Compound  Space group  System  Functional  Remark  Result
tetragonal gold(I) iodide  P42/ncm  electrons  r2SCAN with spin–orbit coupling  -  Seebeck coefficient at 900 K and a carrier concentration of 1e+18 cm⁻³ -730 μV K⁻¹; Seebeck coefficient at 900 K and a carrier concentration of 1e+19 cm⁻³ -532 μV K⁻¹; Seebeck coefficient at 900 K and a carrier concentration of 1e+20 cm⁻³ -336 μV K⁻¹; Seebeck coefficient at 900 K and a carrier concentration of 1e+21 cm⁻³ -154 μV K⁻¹
NaH  Fm-3m  electrons  r2SCAN with spin–orbit coupling  -  Seebeck coefficient at 900 K and a carrier concentration of 1e+18 cm⁻³ -691 μV K⁻¹; Seebeck coefficient at 900 K and a carrier concentration of 1e+19 cm⁻³ -493 μV K⁻¹; Seebeck coefficient at 900 K and a carrier concentration of 1e+20 cm⁻³ -297 μV K⁻¹; Seebeck coefficient at 900 K and a carrier concentration of 1e+21 cm⁻³ -123 μV K⁻¹
alpha-stannous pyrophosphate  -  holes  HSE06 with spin–orbit coupling  -  Seebeck coefficient at 900 K and a carrier concentration of 1e+18 cm⁻³ 772 μV K⁻¹; Seebeck coefficient at 900 K and a carrier concentration of 1e+19 cm⁻³ 573 μV K⁻¹; Seebeck coefficient at 900 K and a carrier concentration of 1e+20 cm⁻³ 375 μV K⁻¹; Seebeck coefficient at 900 K and a carrier concentration of 1e+21 cm⁻³ 182 μV K⁻¹
Na2Ba2B10O17(OH)2  C2  holes  HSE06 with spin–orbit coupling  The holes are so heavy that they may hop rather than move in bands, which the calculation assumes  Seebeck coefficient at 900 K and a carrier concentration of 1e+18 cm⁻³ 765 μV K⁻¹; Seebeck coefficient at 900 K and a carrier concentration of 1e+19 cm⁻³ 567 μV K⁻¹; Seebeck coefficient at 900 K and a carrier concentration of 1e+20 cm⁻³ 368 μV K⁻¹; Seebeck coefficient at 900 K and a carrier concentration of 1e+21 cm⁻³ 161 μV K⁻¹
monoclinic K2C2O4·H2O  C2/c  electrons  HSE06 with spin–orbit coupling  The electrons are so heavy that they may hop rather than move in bands, which the calculation assumes  Seebeck coefficient at 900 K and a carrier concentration of 1e+18 cm⁻³ -790 μV K⁻¹; Seebeck coefficient at 900 K and a carrier concentration of 1e+19 cm⁻³ -592 μV K⁻¹; Seebeck coefficient at 900 K and a carrier concentration of 1e+20 cm⁻³ -392 μV K⁻¹; Seebeck coefficient at 900 K and a carrier concentration of 1e+21 cm⁻³ -189 μV K⁻¹
hexagonal ZnMoN2  P63/mmc  holes  r2SCAN with spin–orbit coupling  The undoped crystal's own electrons and holes change the coefficient by 10 μV/K or more up to 10¹⁹ per cm³ at 600 K and up to 10¹⁹ at 900 K, and the second set's often at heavier doping and lower temperature too. Those values, of which some even have their sign reversed, hang on the gap, and on giving electrons and holes the same relaxation time. r2SCAN usually makes a gap too narrow. HSE06 gives these bands a gap of 0.98 eV  Seebeck coefficient at 900 K and a carrier concentration of 1e+18 cm⁻³ -90 μV K⁻¹; Seebeck coefficient at 900 K and a carrier concentration of 1e+19 cm⁻³ 100 μV K⁻¹; Seebeck coefficient at 900 K and a carrier concentration of 1e+20 cm⁻³ 214 μV K⁻¹; Seebeck coefficient at 900 K and a carrier concentration of 1e+21 cm⁻³ 71 μV K⁻¹
orthorhombic strontium magnesium fluoride  Cmcm  electrons  r2SCAN with spin–orbit coupling  -  Seebeck coefficient at 900 K and a carrier concentration of 1e+18 cm⁻³ -567 μV K⁻¹; Seebeck coefficient at 900 K and a carrier concentration of 1e+19 cm⁻³ -370 μV K⁻¹; Seebeck coefficient at 900 K and a carrier concentration of 1e+20 cm⁻³ -183 μV K⁻¹
In2O(AsO4)  P-1  holes  r2SCAN with spin–orbit coupling  -  Seebeck coefficient at 900 K and a carrier concentration of 1e+18 cm⁻³ 800 μV K⁻¹; Seebeck coefficient at 900 K and a carrier concentration of 1e+19 cm⁻³ 602 μV K⁻¹; Seebeck coefficient at 900 K and a carrier concentration of 1e+20 cm⁻³ 403 μV K⁻¹; Seebeck coefficient at 900 K and a carrier concentration of 1e+21 cm⁻³ 204 μV K⁻¹
monoclinic BaSnGeO5  C2/c  holes  r2SCAN with spin–orbit coupling  -  Seebeck coefficient at 900 K and a carrier concentration of 1e+18 cm⁻³ 794 μV K⁻¹; Seebeck coefficient at 900 K and a carrier concentration of 1e+19 cm⁻³ 596 μV K⁻¹; Seebeck coefficient at 900 K and a carrier concentration of 1e+20 cm⁻³ 398 μV K⁻¹; Seebeck coefficient at 900 K and a carrier concentration of 1e+21 cm⁻³ 199 μV K⁻¹
tetragonal MgGaAlS4  I-4  holes  r2SCAN with spin–orbit coupling  -  Seebeck coefficient at 900 K and a carrier concentration of 1e+18 cm⁻³ 872 μV K⁻¹; Seebeck coefficient at 900 K and a carrier concentration of 1e+19 cm⁻³ 674 μV K⁻¹; Seebeck coefficient at 900 K and a carrier concentration of 1e+20 cm⁻³ 475 μV K⁻¹; Seebeck coefficient at 900 K and a carrier concentration of 1e+21 cm⁻³ 276 μV K⁻¹
orthorhombic BaMgSi  Pnma  holes  r2SCAN with spin–orbit coupling  The undoped crystal's own electrons and holes change the coefficient by 10 μV/K or more up to 10¹⁸ per cm³ at 300 K, up to 10¹⁹ at 600 K and up to 10²⁰ at 900 K, and the second set's often at heavier doping and lower temperature too. Those values hang on the gap, and on giving electrons and holes the same relaxation time. r2SCAN usually makes a gap too narrow. HSE06 gives these bands a gap of 0.37 eV  Seebeck coefficient at 900 K and a carrier concentration of 1e+18 cm⁻³ 28 μV K⁻¹; Seebeck coefficient at 900 K and a carrier concentration of 1e+19 cm⁻³ 70 μV K⁻¹; Seebeck coefficient at 900 K and a carrier concentration of 1e+20 cm⁻³ 225 μV K⁻¹; Seebeck coefficient at 900 K and a carrier concentration of 1e+21 cm⁻³ 100 μV K⁻¹
Ca3Al2Si2  Immm  holes  r2SCAN with spin–orbit coupling  The undoped crystal's own electrons and holes change the coefficient by 10 μV/K or more up to 10²¹ per cm³ at 300 K, up to 10²¹ at 600 K and up to 10²¹ at 900 K, and the second set's often at heavier doping and lower temperature too. Those values, of which some even have their sign reversed, hang on the overlap, and on giving electrons and holes the same relaxation time. r2SCAN can close a real gap. HSE06 gives these bands no gap  Seebeck coefficient at 900 K and a carrier concentration of 1e+18 cm⁻³ -4 μV K⁻¹; Seebeck coefficient at 900 K and a carrier concentration of 1e+19 cm⁻³ -4 μV K⁻¹; Seebeck coefficient at 900 K and a carrier concentration of 1e+20 cm⁻³ -5 μV K⁻¹; Seebeck coefficient at 900 K and a carrier concentration of 1e+21 cm⁻³ -8 μV K⁻¹
orthorhombic rubidium hypophosphite  Pnma  electrons  HSE06 with spin–orbit coupling  -  Seebeck coefficient at 900 K and a carrier concentration of 1e+18 cm⁻³ -726 μV K⁻¹; Seebeck coefficient at 900 K and a carrier concentration of 1e+19 cm⁻³ -528 μV K⁻¹; Seebeck coefficient at 900 K and a carrier concentration of 1e+20 cm⁻³ -331 μV K⁻¹; Seebeck coefficient at 900 K and a carrier concentration of 1e+21 cm⁻³ -146 μV K⁻¹
tetragonal ordered Hf0.875Zr0.125O2  I-4m2  holes  HSE06 with spin–orbit coupling  -  Seebeck coefficient at 900 K and a carrier concentration of 1e+18 cm⁻³ 892 μV K⁻¹; Seebeck coefficient at 900 K and a carrier concentration of 1e+19 cm⁻³ 694 μV K⁻¹; Seebeck coefficient at 900 K and a carrier concentration of 1e+20 cm⁻³ 496 μV K⁻¹; Seebeck coefficient at 900 K and a carrier concentration of 1e+21 cm⁻³ 299 μV K⁻¹
orthorhombic CaY2S4  Pnma  holes  HSE06 with spin–orbit coupling  -  Seebeck coefficient at 900 K and a carrier concentration of 1e+18 cm⁻³ 647 μV K⁻¹; Seebeck coefficient at 900 K and a carrier concentration of 1e+19 cm⁻³ 449 μV K⁻¹; Seebeck coefficient at 900 K and a carrier concentration of 1e+20 cm⁻³ 255 μV K⁻¹; Seebeck coefficient at 900 K and a carrier concentration of 1e+21 cm⁻³ 92 μV K⁻¹
Mg2SnO4  Pbam  holes  r2SCAN with spin–orbit coupling  -  Seebeck coefficient at 900 K and a carrier concentration of 1e+18 cm⁻³ 836 μV K⁻¹; Seebeck coefficient at 900 K and a carrier concentration of 1e+19 cm⁻³ 638 μV K⁻¹; Seebeck coefficient at 900 K and a carrier concentration of 1e+20 cm⁻³ 440 μV K⁻¹; Seebeck coefficient at 900 K and a carrier concentration of 1e+21 cm⁻³ 248 μV K⁻¹
YSc3(BO3)4  R32  electrons  r2SCAN with spin–orbit coupling  The electrons are so heavy that they may hop rather than move in bands, which the calculation assumes  Seebeck coefficient at 900 K and a carrier concentration of 1e+18 cm⁻³ -844 μV K⁻¹; Seebeck coefficient at 900 K and a carrier concentration of 1e+19 cm⁻³ -645 μV K⁻¹; Seebeck coefficient at 900 K and a carrier concentration of 1e+20 cm⁻³ -447 μV K⁻¹; Seebeck coefficient at 900 K and a carrier concentration of 1e+21 cm⁻³ -246 μV K⁻¹
NaSr3NbO6  R-3c  holes  r2SCAN with spin–orbit coupling  -  Seebeck coefficient at 900 K and a carrier concentration of 1e+18 cm⁻³ 859 μV K⁻¹; Seebeck coefficient at 900 K and a carrier concentration of 1e+19 cm⁻³ 661 μV K⁻¹; Seebeck coefficient at 900 K and a carrier concentration of 1e+20 cm⁻³ 462 μV K⁻¹; Seebeck coefficient at 900 K and a carrier concentration of 1e+21 cm⁻³ 266 μV K⁻¹
Ba3V2S8  R-3m  electrons  HSE06 with spin–orbit coupling  -  Seebeck coefficient at 900 K and a carrier concentration of 1e+18 cm⁻³ -769 μV K⁻¹; Seebeck coefficient at 900 K and a carrier concentration of 1e+19 cm⁻³ -571 μV K⁻¹; Seebeck coefficient at 900 K and a carrier concentration of 1e+20 cm⁻³ -372 μV K⁻¹; Seebeck coefficient at 900 K and a carrier concentration of 1e+21 cm⁻³ -173 μV K⁻¹
triclinic Sr2P4O12·6H2O  P-1  electrons  r2SCAN with spin–orbit coupling  -  Seebeck coefficient at 900 K and a carrier concentration of 1e+18 cm⁻³ -551 μV K⁻¹; Seebeck coefficient at 900 K and a carrier concentration of 1e+19 cm⁻³ -354 μV K⁻¹; Seebeck coefficient at 900 K and a carrier concentration of 1e+20 cm⁻³ -170 μV K⁻¹
orthorhombic Sr2WO5  Pnma  electrons  r2SCAN with spin–orbit coupling  -  Seebeck coefficient at 900 K and a carrier concentration of 1e+18 cm⁻³ -745 μV K⁻¹; Seebeck coefficient at 900 K and a carrier concentration of 1e+19 cm⁻³ -546 μV K⁻¹; Seebeck coefficient at 900 K and a carrier concentration of 1e+20 cm⁻³ -347 μV K⁻¹; Seebeck coefficient at 900 K and a carrier concentration of 1e+21 cm⁻³ -140 μV K⁻¹
orthorhombic CaInBr3  Cmcm  holes  r2SCAN with spin–orbit coupling  -  Seebeck coefficient at 900 K and a carrier concentration of 1e+18 cm⁻³ 711 μV K⁻¹; Seebeck coefficient at 900 K and a carrier concentration of 1e+19 cm⁻³ 513 μV K⁻¹; Seebeck coefficient at 900 K and a carrier concentration of 1e+20 cm⁻³ 318 μV K⁻¹; Seebeck coefficient at 900 K and a carrier concentration of 1e+21 cm⁻³ 141 μV K⁻¹
monoclinic Ba2SnS4  P21/c  electrons  HSE06 with spin–orbit coupling  -  Seebeck coefficient at 900 K and a carrier concentration of 1e+18 cm⁻³ -556 μV K⁻¹; Seebeck coefficient at 900 K and a carrier concentration of 1e+19 cm⁻³ -360 μV K⁻¹; Seebeck coefficient at 900 K and a carrier concentration of 1e+20 cm⁻³ -180 μV K⁻¹; Seebeck coefficient at 900 K and a carrier concentration of 1e+21 cm⁻³ -64 μV K⁻¹
tetragonal LuAP  I4/mcm  holes  r2SCAN with spin–orbit coupling  -  Seebeck coefficient at 900 K and a carrier concentration of 1e+18 cm⁻³ 913 μV K⁻¹; Seebeck coefficient at 900 K and a carrier concentration of 1e+19 cm⁻³ 715 μV K⁻¹; Seebeck coefficient at 900 K and a carrier concentration of 1e+20 cm⁻³ 516 μV K⁻¹; Seebeck coefficient at 900 K and a carrier concentration of 1e+21 cm⁻³ 318 μV K⁻¹
orthorhombic SrMgSn  Pnma  electrons  r2SCAN with spin–orbit coupling  The undoped crystal's own electrons and holes change the coefficient by 10 μV/K or more up to 10²⁰ per cm³ at 300 K, up to 10²⁰ at 600 K and up to 10²⁰ at 900 K, and the second set's often at heavier doping and lower temperature too. Those values hang on the overlap, and on giving electrons and holes the same relaxation time. r2SCAN can close a real gap. HSE06 gives these bands no gap  Seebeck coefficient at 900 K and a carrier concentration of 1e+18 cm⁻³ -47 μV K⁻¹; Seebeck coefficient at 900 K and a carrier concentration of 1e+19 cm⁻³ -54 μV K⁻¹; Seebeck coefficient at 900 K and a carrier concentration of 1e+20 cm⁻³ -115 μV K⁻¹; Seebeck coefficient at 900 K and a carrier concentration of 1e+21 cm⁻³ -109 μV K⁻¹
tetragonal Zr2Pd2AlBi  I-42d  holes  HSE06 with spin–orbit coupling  -  Seebeck coefficient at 900 K and a carrier concentration of 1e+18 cm⁻³ -187 μV K⁻¹; Seebeck coefficient at 900 K and a carrier concentration of 1e+19 cm⁻³ 253 μV K⁻¹; Seebeck coefficient at 900 K and a carrier concentration of 1e+20 cm⁻³ 372 μV K⁻¹; Seebeck coefficient at 900 K and a carrier concentration of 1e+21 cm⁻³ 186 μV K⁻¹
orthorhombic BaZnZr2N4  Cmcm  electrons  r2SCAN with spin–orbit coupling  The undoped crystal's own electrons and holes change the coefficient by 10 μV/K or more up to 10¹⁸ per cm³ at 900 K, and the second set's often at heavier doping and lower temperature too. Those values hang on the gap, and on giving electrons and holes the same relaxation time. r2SCAN usually makes a gap too narrow. HSE06 gives these bands a gap of 1.49 eV  Seebeck coefficient at 900 K and a carrier concentration of 1e+18 cm⁻³ -465 μV K⁻¹; Seebeck coefficient at 900 K and a carrier concentration of 1e+19 cm⁻³ -377 μV K⁻¹; Seebeck coefficient at 900 K and a carrier concentration of 1e+20 cm⁻³ -192 μV K⁻¹; Seebeck coefficient at 900 K and a carrier concentration of 1e+21 cm⁻³ -68 μV K⁻¹
monoclinic gallium(III) telluride  Cc  holes  r2SCAN with spin–orbit coupling  The undoped crystal's own electrons and holes change the coefficient by 10 μV/K or more up to 10¹⁸ per cm³ at 900 K, and the second set's often at heavier doping and lower temperature too. Those values hang on the gap, and on giving electrons and holes the same relaxation time. r2SCAN usually makes a gap too narrow. HSE06 gives these bands a gap of 1.15 eV  Seebeck coefficient at 900 K and a carrier concentration of 1e+18 cm⁻³ 317 μV K⁻¹; Seebeck coefficient at 900 K and a carrier concentration of 1e+19 cm⁻³ 390 μV K⁻¹; Seebeck coefficient at 900 K and a carrier concentration of 1e+20 cm⁻³ 216 μV K⁻¹; Seebeck coefficient at 900 K and a carrier concentration of 1e+21 cm⁻³ 87 μV K⁻¹
tetragonal Ag4ZrSe4  I-42m  electrons  r2SCAN with spin–orbit coupling  -  Seebeck coefficient at 900 K and a carrier concentration of 1e+18 cm⁻³ -507 μV K⁻¹; Seebeck coefficient at 900 K and a carrier concentration of 1e+19 cm⁻³ -311 μV K⁻¹; Seebeck coefficient at 900 K and a carrier concentration of 1e+20 cm⁻³ -137 μV K⁻¹
orthorhombic CuMgVO4  Cmcm  electrons  r2SCAN with spin–orbit coupling  The undoped crystal's own electrons and holes change the coefficient by 10 μV/K or more up to 10¹⁸ per cm³ at 900 K, and the second set's often at heavier doping and lower temperature too. Those values hang on the gap, and on giving electrons and holes the same relaxation time. r2SCAN usually makes a gap too narrow. HSE06 gives these bands a gap of 2.62 eV; The electrons are so heavy that they may hop rather than move in bands, which the calculation assumes  Seebeck coefficient at 900 K and a carrier concentration of 1e+18 cm⁻³ -383 μV K⁻¹; Seebeck coefficient at 900 K and a carrier concentration of 1e+19 cm⁻³ -644 μV K⁻¹; Seebeck coefficient at 900 K and a carrier concentration of 1e+20 cm⁻³ -455 μV K⁻¹; Seebeck coefficient at 900 K and a carrier concentration of 1e+21 cm⁻³ -257 μV K⁻¹
rhombohedral copper indium sulfide  R3m  electrons  r2SCAN with spin–orbit coupling  The undoped crystal's own electrons and holes change the coefficient by 10 μV/K or more up to 10²⁰ per cm³ at 300 K, up to 10²⁰ at 600 K and up to 10²⁰ at 900 K, and the second set's often at heavier doping and lower temperature too. Those values hang on the overlap, and on giving electrons and holes the same relaxation time. r2SCAN can close a real gap. HSE06 gives these bands a gap of 0.02 eV  Seebeck coefficient at 900 K and a carrier concentration of 1e+18 cm⁻³ -13 μV K⁻¹; Seebeck coefficient at 900 K and a carrier concentration of 1e+19 cm⁻³ -15 μV K⁻¹; Seebeck coefficient at 900 K and a carrier concentration of 1e+20 cm⁻³ -35 μV K⁻¹; Seebeck coefficient at 900 K and a carrier concentration of 1e+21 cm⁻³ -70 μV K⁻¹
monoclinic Ba5Cd2Sb4O2  C2/m  holes  r2SCAN with spin–orbit coupling  The undoped crystal's own electrons and holes change the coefficient by 10 μV/K or more up to 10¹⁸ per cm³ at 300 K, up to 10²⁰ at 600 K and up to 10²⁰ at 900 K, and the second set's often at heavier doping and lower temperature too. Those values, of which some even have their sign reversed, hang on the gap, and on giving electrons and holes the same relaxation time. r2SCAN usually makes a gap too narrow. HSE06 gives these bands a gap of 0.37 eV  Seebeck coefficient at 900 K and a carrier concentration of 1e+18 cm⁻³ -88 μV K⁻¹; Seebeck coefficient at 900 K and a carrier concentration of 1e+19 cm⁻³ -65 μV K⁻¹; Seebeck coefficient at 900 K and a carrier concentration of 1e+20 cm⁻³ 102 μV K⁻¹; Seebeck coefficient at 900 K and a carrier concentration of 1e+21 cm⁻³ 79 μV K⁻¹